Crystal & Symmetry & Method & Result \\
\hline
PtMg2Y & Cmcm & r2SCAN meta-GGA & electric field gradient V_zz at Y 8.24 ×10²¹ V/m²; EFG asymmetry parameter η at the Y site 0.48; electric field gradient V_zz at Mg -1.17 ×10²¹ V/m²; EFG asymmetry parameter η at the Mg site 0.69; magnitude of the Mg quadrupole coupling constant 5.61 MHz; Mg NQR frequency ν_NQR (highest line) 1.56 MHz \\
Ti6Co16Si7 & Fm-3m & r2SCAN meta-GGA & density of states at the Fermi energy 0.51 per eV per atom \\